DFT results

r2SCAN+rVV10+SOC gives a 2D form of MnSeTe (bilayer, 0° twist, Se atop Se) a density of electronic states g(E) within roughly 0.2 eV on either side of the Fermi level of 0.370 states/eV per atom, a largest local spin magnetic moment μ$_{spin}$ of 3.567 μB and a largest orbital moment magnitude on any atom of 0.038 μB.